Computed values

PBEsol+U+V (U and V by linear response) predicts that V2ScO6 (space group Cm, #8) (element: V) has a maximum local magnetic moment (PBEsol+U+V) of 0.71 μ_B.